DFT results

| crystal | symmetry | functional | remark | result |
|---|---|---|---|---|
| Zn₂WO₄ | C2/c | r2SCAN+U | - | elastic constant (C44) 51.9 GPa; elastic constant (C55) 63.8 GPa; elastic constant (C66) 33.6 GPa; elastic constant (C15) 10.0 GPa; elastic constant (C25) 14.8 GPa; elastic constant (C35) 23.8 GPa |
| Ni3Fe4(PO4)6 | P-1 | r2SCAN+U | - | elastic constant (C44) 53.5 GPa; elastic constant (C55) 58.8 GPa; elastic constant (C66) 57.3 GPa; elastic constant (C14) -9.8 GPa; elastic constant (C15) -11.5 GPa; elastic constant (C16) 3.8 GPa |
| MnPtCl₆ | C2 | r2SCAN+U+rVV10 | - | elastic constant (C44) 4.5 GPa; elastic constant (C55) 7.0 GPa; elastic constant (C66) 14.6 GPa; elastic constant (C15) -0.1 GPa; elastic constant (C25) -0.3 GPa; elastic constant (C35) -0.8 GPa |
| TiNbCo | Cmcm | r2SCAN | - | elastic constant (C11) 240 GPa; elastic constant (C12) 128 GPa; elastic constant (C13) 124 GPa; elastic constant (C22) 225 GPa; elastic constant (C23) 132 GPa; elastic constant (C33) 244 GPa |
| TaPd₂Au₂ | C2/m | r2SCAN | - | elastic constant (C11) 307 GPa; elastic constant (C12) 187 GPa; elastic constant (C13) 135 GPa; elastic constant (C22) 277 GPa; elastic constant (C23) 176 GPa; elastic constant (C33) 279 GPa |
| LaMg₂TaN₄ | Pmn2₁ | r2SCAN | - | elastic constant (C11) 200 GPa; elastic constant (C12) 110 GPa; elastic constant (C13) 108 GPa; elastic constant (C22) 133 GPa; elastic constant (C23) 73.6 GPa; elastic constant (C33) 170 GPa |
| BaPd(IO₃)₄ | P1 | r2SCAN | - | elastic constant (C11) 32.8 GPa; elastic constant (C12) 7.2 GPa; elastic constant (C13) 12.5 GPa; elastic constant (C22) 60.9 GPa; elastic constant (C23) 7.9 GPa; elastic constant (C33) 67.8 GPa |
| lanthanum borogermanate stillwellite | P3₁ | r2SCAN | - | elastic constant (C11) 217 GPa; elastic constant (C12) 91.6 GPa; elastic constant (C13) 103 GPa; elastic constant (C33) 268 GPa; elastic constant (C44) 64.1 GPa; elastic constant (C14) -5.8 GPa |
| CoInF₅ | C2/c | r2SCAN+U | - | elastic constant (C11) 191 GPa; elastic constant (C12) 40.6 GPa; elastic constant (C13) 66.4 GPa; elastic constant (C22) 173 GPa; elastic constant (C23) 87.4 GPa; elastic constant (C33) 146 GPa |
| CrMoO₄ | Cmmm | r2SCAN+U | - | elastic constant (C44) 114 GPa; elastic constant (C55) 147 GPa; elastic constant (C66) 51.0 GPa |
| YOF | Pnma | r2SCAN | - | elastic constant (C11) 240 GPa; elastic constant (C12) 133 GPa; elastic constant (C13) 74.9 GPa; elastic constant (C22) 253 GPa; elastic constant (C23) 85.2 GPa; elastic constant (C33) 280 GPa |
| Cu₅MgO₈ | F-43m | r2SCAN | - | elastic constant (C11) 247 GPa; elastic constant (C12) 146 GPa; elastic constant (C44) 78.9 GPa |
| Au₃In₂Bi₂ | C2/m | r2SCAN+rVV10 | - | elastic constant (C46) -14.6 GPa |
| C₆H₄CaN₂O₅ | P2₁/c | r2SCAN+rVV10 | - | elastic constant (C44) 19.9 GPa; elastic constant (C55) 8.1 GPa; elastic constant (C66) 5.5 GPa; elastic constant (C15) 5.2 GPa; elastic constant (C25) 5.8 GPa; elastic constant (C35) 18.1 GPa |
| YbFe₆Ga₆ | Immm | r2SCAN | - | elastic constant (C11) 256 GPa; elastic constant (C12) 48.0 GPa; elastic constant (C13) 78.5 GPa; elastic constant (C22) 256 GPa; elastic constant (C23) 42.2 GPa; elastic constant (C33) 267 GPa |
| Ti₃NiRh₂Ga₃ | P-62m | r2SCAN | - | elastic constant (C11) 297 GPa; elastic constant (C12) 137 GPa; elastic constant (C13) 116 GPa; elastic constant (C33) 245 GPa; elastic constant (C44) 89.6 GPa |
| HfCoNiPt | Pmmm | r2SCAN | - | elastic constant (C44) 139 GPa; elastic constant (C55) 135 GPa; elastic constant (C66) 146 GPa |
| Mn₅In₃O₁₂ | P1 | r2SCAN+U | - | elastic constant (C44) 81.2 GPa; elastic constant (C55) 72.0 GPa; elastic constant (C66) 54.7 GPa; elastic constant (C14) 2.4 GPa; elastic constant (C15) -21.7 GPa; elastic constant (C16) 2.0 GPa |
| Ca4N2S | Cmcm | r2SCAN | - | elastic constant (C44) 43.5 GPa; elastic constant (C55) 30.5 GPa; elastic constant (C66) 41.7 GPa |
| PdO2 | Cmce | r2SCAN+rVV10 | elastically unstable | elastic constant (C44) -10.0 GPa; elastic constant (C55) 34.7 GPa; elastic constant (C66) 113 GPa |
| LaIrAuGa₂ | P4/nmm | r2SCAN | elastically unstable | elastic constant (C11) 149 GPa; elastic constant (C12) 93.7 GPa; elastic constant (C13) 108 GPa; elastic constant (C33) 166 GPa; elastic constant (C44) 34.1 GPa; elastic constant (C66) -1.1 GPa |
| Zr₄Co₃Ge | Pm | r2SCAN | - | elastic constant (C11) 211 GPa; elastic constant (C12) 81.9 GPa; elastic constant (C13) 95.7 GPa; elastic constant (C22) 163 GPa; elastic constant (C23) 120 GPa; elastic constant (C33) 153 GPa |
| ZnIn4 | I4/mmm | r2SCAN | - | elastic constant (C11) 55.1 GPa; elastic constant (C12) 38.9 GPa; elastic constant (C13) 40.5 GPa; elastic constant (C33) 51.6 GPa; elastic constant (C44) 2.3 GPa; elastic constant (C66) 5.0 GPa |
| SrCaCr₂O₈ | I-4m2 | r2SCAN | - | elastic constant (C11) 135 GPa; elastic constant (C12) 19.0 GPa; elastic constant (C13) 42.5 GPa; elastic constant (C33) 185 GPa; elastic constant (C44) 29.7 GPa; elastic constant (C66) 3.8 GPa |
| Bi₄MnFe₃O₁₂ | P1 | r2SCAN+U | - | elastic constant (C44) 36.7 GPa; elastic constant (C55) 46.1 GPa; elastic constant (C66) 61.1 GPa; elastic constant (C14) 12.9 GPa; elastic constant (C15) 17.3 GPa; elastic constant (C16) 14.6 GPa |
| Nb₂PdS₆ | C2/m | r2SCAN+rVV10 | - | elastic constant (C44) 26.9 GPa; elastic constant (C55) 18.5 GPa; elastic constant (C66) 11.0 GPa; elastic constant (C15) 4.8 GPa; elastic constant (C25) 2.8 GPa; elastic constant (C35) 18.4 GPa |
| K3Au5Tl | Imma | r2SCAN | - | elastic constant (C11) 69.1 GPa; elastic constant (C12) 22.4 GPa; elastic constant (C13) 34.4 GPa; elastic constant (C22) 66.7 GPa; elastic constant (C23) 38.3 GPa; elastic constant (C33) 60.9 GPa |
| Ca₂YSe₃ | Immm | r2SCAN+rVV10 | - | elastic constant (C11) 116 GPa; elastic constant (C12) 18.3 GPa; elastic constant (C13) 57.4 GPa; elastic constant (C22) 159 GPa; elastic constant (C23) 18.6 GPa; elastic constant (C33) 116 GPa |
| Rh₂SnTe | P2₁/c | r2SCAN | - | elastic constant (C44) 77.6 GPa; elastic constant (C55) 77.2 GPa; elastic constant (C66) 55.0 GPa; elastic constant (C15) 1.1 GPa; elastic constant (C25) -1.7 GPa; elastic constant (C35) 1.4 GPa |
| zinc orthophosphate (Zn₃(PO₄)₂) | P2₁/c | r2SCAN | - | elastic constant (C46) -2.9 GPa |
| RhB | P63/mmc | r2SCAN | - | elastic constant (C11) 456 GPa; elastic constant (C12) 219 GPa; elastic constant (C13) 251 GPa; elastic constant (C33) 327 GPa; elastic constant (C44) 162 GPa |
| BaYF₅ | P4/mmm | r2SCAN | - | elastic constant (C11) 188 GPa; elastic constant (C12) 66.8 GPa; elastic constant (C13) 59.0 GPa; elastic constant (C33) 129 GPa; elastic constant (C44) 46.9 GPa; elastic constant (C66) 53.5 GPa |